Calculated properties

[r²SCAN+rVV10] RhPdAuIn₂ (#38): net magnetic moment = 0.00 μB/formula unit
[r2SCAN] Zr₆Au₃C₄ (#194) (remark: the magnetic order is undecided): net magnetic moment = 0.70 μB/formula unit
[r2SCAN] MgNiIr (#74) (remark: the magnetic order is undecided): net magnetic moment = 0.1 μB/formula unit
[r²SCAN+rVV10] Sr₂Mg₃Se₅ (#12): net magnetic moment = 0.00 μB/formula unit
[r²SCAN+rVV10] cadmium(II) telluride (CdTe) (#46): net magnetic moment = 0.00 μB/formula unit
[PBEsol+SOC] brannerite-type manganese(II) metavanadate: net magnetic moment = 5.00 μB/formula unit
[PBEsol] TiVC2 (Pmmn): net magnetic moment = 0.00 μB/formula unit
[optB86b-vdW] zirconium nitride bromide (ZrNBr) (#166): net magnetic moment = 0.00 μB/formula unit
[r2SCAN] V2FePt5 (Cmmm) (remark: doubtful; another spin order may be lower): net magnetic moment = 0.94 μB/formula unit
[r2SCAN] rubidium aluminium molybdate (RbAlMo₂O₈) (#164): net magnetic moment = 0.00 μB/formula unit
[r2SCAN] Eu₂H₃Br (#164): net magnetic moment = 14.00 μB/formula unit
[r2SCAN] Li₅Fe₅Cr₂O₁₂ (#5): net magnetic moment = 0.00 μB/formula unit
[PBE+U] Ca₃NiTiO₆ (#167): net magnetic moment = 2.00 μB/formula unit
[r2SCAN] Ni₅Be₂Al (#123): net magnetic moment = 0.4 μB/formula unit
[PBE+U] Sr₂Y₂Ni₄O₁₁ (#65) (remark: another spin order may be lower): net magnetic moment = 4.01 μB/formula unit
[r2SCAN] zirconium diphosphide (ZrP₂) (#62): net magnetic moment = 0.00 μB/formula unit
[HSE06] LaZn3N3 (P63/m): net magnetic moment = 0.00 μB/formula unit
[r²SCAN+rVV10] NaCl-type yttrium monoantimonide: net magnetic moment = 0.00 μB/formula unit
[r2SCAN] LuPaIr₂ (#14): net magnetic moment = 0.00 μB/formula unit
[AM05] Co3Si (Pm-3m): net magnetic moment = 1.04 μB/formula unit
[r2SCAN] Gd₂AgSi₃ (#44): net magnetic moment = 0.00 μB/formula unit
[LDA] Co3CuAl3 (R3m) (remark: another spin order may be lower): net magnetic moment = 2.34 μB/formula unit
[r²SCAN+U] LiFe₂(PO₄)₂ (#8): net magnetic moment = 0.00 μB/formula unit
[r2SCAN] Ca2CoNiO2 (I-42m) (remark: another spin order may be lower): net magnetic moment = 1.03 μB/formula unit